Formula, Symmetry, Theory, Bulk modulus B [GPa]
tetragonal LuTa2Ru3, "P4/mmm, No. 123", PET-OMAD-S (machine-learned potential), 179